formula & space group & case & lab value & method & remark & result \\
\hline
Nb2Zr4Ge3C3 & No. 15 & - & - & DFT (r2SCAN) & - & PDOS(E_F) of zirconium 4d orbitals per eV per atom of Zr 0.52; PDOS(E_F) of niobium 4d orbitals per eV per atom of Nb 0.66; PDOS(E_F) of germanium 4s orbitals per eV per atom of Ge 0.028; PDOS(E_F) of germanium 4p orbitals per eV per atom of Ge 0.28; PDOS(E_F) of carbon 2p orbitals per eV per atom of C 0.077 \\
A-site-ordered spinel Cr4GaLiS8 & - & - & - & DFT (r2SCAN) & - & CBM effective mass 0.52 mₑ \\
NiGe(001) (Pnma)/Bi2SiO5(100) (Cmc21) junction & - & - & - & r2SCAN+rVV10 & - & shortest interfacial contact distance 1.85 Å \\
PbSnSSe & P2/m & -1% uniaxial strain along [100] & - & DFT (LDA) & - & strain energy E_s 0.502 meV per atom; σ (uniaxial, tension positive) -0.620 GPa \\
Ta2W2O11 (tantalum tungsten oxide) & No. 5 & - & - & DFT (r2SCAN) & - & K 77.6 GPa \\
MgSiO3 post-perovskite & No. 63 & - & bulk modulus 205.4 GPa (post-perovskite, zero-pressure value from equation-of-state fit to high-pressure data, laser-heated diamond anvil cell) & DFT (r2SCAN) & - & first-order pressure coefficient of the electronic gap 59.2 meV/GPa; theoretical V(dE_g/dV) -13.2 eV; theoretical derivative of the smallest direct gap with respect to ln V -13.2 eV; K 223 GPa \\
Ba2Pd7ZnP3 & I-4m2 & - & - & DFT (r2SCAN) & - & ε″ (interband, 0.5 eV) 46; ε″ (interband, 0.75 eV) 45; ε″ (interband, 1 eV) 30; ε″ (interband, 1.25 eV) 18; ε″ (interband, 1.5 eV) 14; ε″ (interband, 2 eV) 15 \\
chalcopyrite SnCdAs2 & No. 122 & - & a = 6.093, c = 11.936 Å (chalcopyrite, 300 K) & LAK & - & a-axis lattice constant 6.271 Å; c-axis lattice parameter 12.268 Å \\
MoN & P63/mmc & -1.2% biaxial strain in the (11-20) plane & - & SevenNet-0 (machine-learned potential) & - & lowest optical phonon frequency at Γ (imaginary shown as negative) 85.96 cm^-1 \\
ordered In0.2Ga0.8Sb & No. 160 & +1.2% isotropic strain within the (0001) plane & - & hybrid DFT (HSE06) & - & theoretical band-gap energy 0.33 eV \\
SrBi6O4(PO4)4 & P-1 & Li on Sr's site, in the growth that favours it most & - & r2SCAN with HSE06 band edges & further charges may be stable & formation energy (E_F = E_g/2) -0.23 eV \\
Nb6Mo5Pt & Immm & - & - & DFT (r2SCAN) & - & 450 nm reflectance 57 %; 550 nm reflectance 62 %; 633 nm reflectance 68 %; 650 nm reflectance 68 % \\
Na2Sm2Ti3O10 & I4/mmm & - & - & DFT (r2SCAN) & - & K/μ 2.07; longitudinal speed of sound 6.55 km s⁻¹; transverse elastic wave velocity v_t 3.55 km s⁻¹; average acoustic velocity 3.96 km s⁻¹; Debye temperature T_D 514 K; κ_L,min 1.4 W/(m K) \\
InUBr6 & C2/m & - & - & r2SCAN+rVV10 & - & in-plane conduction-band effective mass 3.5 mₑ; electron density-of-states effective mass 7.3 mₑ; effective density of states in the conduction band at room temperature 4.9e+20 cm^-3; gap to the next-higher conduction band in the same spin channel 0.03 eV; hole mass 1.5 mₑ; effective hole mass in the layer plane 1.0 mₑ \\
Im-3m Nb(100) on P-1 HfZrO4(001) [baddeleyite (001)] & - & - & - & r2SCAN+rVV10 & this method failed a lab check: work of separation & W_sep 2.24 J/m2 \\
Ba2PdAu3Sn4 & P-4m2 & - & - & DFT (r2SCAN) & - & Fermi-level density of states 0.47 per eV per atom \\
CO2 & No. 60 & pressure: 2 GPa & CO2 (solid, Pa-3) at ambient pressure: density 1.56 g/cm³ (solid) & HSE06+D3 & - & a-axis lattice constant 4.589 Å; unit-cell edge length b 6.060 Å; c-axis lattice parameter 5.634 Å; D_calc 1.865 g/cm³; nearest-neighbor distance averaged over all atoms 1.161 Å \\
WAs4 (tungsten arsenide) & No. 15 & - & - & hybrid DFT (HSE06) & doubtful: it includes the strain energy of another functional's geometry & E_form 0.03 eV per atom \\
Al6Ca4PoO12 & No. 217 & - & - & r2SCAN with spin–orbit coupling & - & valence-band spin splitting Δ_v 0.00 meV; SOC-induced conduction-band spin splitting 0.00 meV \\
ZrRhCuAl & F-43m & - & - & DFT (r2SCAN) & - & plasma frequency ω_p 4.28 eV; v_F,rms 4.13 ×10⁵ m/s; ρ_0λ product 11.2 ×10⁻¹⁶ Ω m² \\
TiSiTe & No. 139 & - & - & the bands' velocities (r2SCAN, with PBEsol's spin-orbit correction) & - & ω_p (r2SCAN + SOC correction, if any) 2.76 eV \\
Sc3Al2Ge4 (scandium aluminum germanide) & No. 12 & - & - & DFT (r2SCAN) & - & Ge 4p PDOS per atom integrated over occupied states 3.1; barycentre of the filled part of the Ge 4p band referenced to the Fermi energy -3.12 eV \\
Mg2Pd6B (magnesium palladium boride) & No. 225 & - & - & hybrid DFT (HSE06) & - & near-Fermi-level density of states (DOS, window half-width ≈ 0.2 eV) 0.173 states/eV per atom \\
Li8N2Te & No. 109 & F_Te defect, in the growth regime where the defect forms most readily & - & r2SCAN with HSE06 band edges & - & E_f(q = +1, E_F = E_VBM) -0.49 eV; E_f(q = 0, E_F = E_VBM) 1.23 eV; E_f(q = -1, E_F = E_VBM) 3.59 eV \\
Cd2Zn3Se2Te3 & Cm & - & - & DFT (r2SCAN) & - & a-axis lattice constant 14.28 Å; unit-cell edge length b 4.328 Å; c-axis lattice parameter 10.58 Å \\
TaAsTe & No. 71 & - & - & DFT (r2SCAN) & - & bulk modulus B_0 104 GPa \\
C12H12I3N2Sb & No. 2 & - & - & r2SCAN+rVV10 & - & V/N 14.2 Å³ per atom \\
LaScPd2Ge2 (lanthanum scandium palladium germanide) & No. 164 & - & - & DFT (r2SCAN) & - & ρλ figure of merit along the worst transport axis 19.2 ×10⁻¹⁶ Ω m² \\
Ir(001) on top of La2O3(0001) (A-type sesquioxide structure) & - & - & - & r2SCAN+rVV10 & this method failed a lab check: a work of adhesion's change between two substrates & W_sep 1.65 J/m2; W_adh (upper limit 2 × metal surface energy) 1.65 J/m2; contact angle θ 122 deg \\
KAl9O14 (potassium aluminum oxide) & No. 14 & - & - & DFT (r2SCAN) & - & K 3p PDOS per atom integrated over occupied states 5.9; centre of gravity of the occupied K 3p states with respect to the top of the valence band -11.86 eV; Al 3p PDOS per atom integrated over occupied states 0.7; centre of gravity of the occupied Al 3p states with respect to the top of the valence band -3.70 eV; O 2p PDOS per atom integrated over occupied states 5.2; centre of gravity of the occupied O 2p states with respect to the top of the valence band -2.69 eV \\
C5H6BiCl4N & Cc & - & - & r2SCAN shifted to the HSE06 gap with spin–orbit coupling & - & principal refractive index at 589 nm (axis nearly normal to the ab plane) 1.87; index of refraction for b-polarized light (589 nm) 2.01; n(589 nm) at 7° from the a axis 2.01 \\
K2Te & Fm-3m & I on Te's site, in the growth that favours it most & - & r2SCAN+rVV10 with HSE06 band edges & - & formation energy (E_F = E_g/2) -0.53 eV \\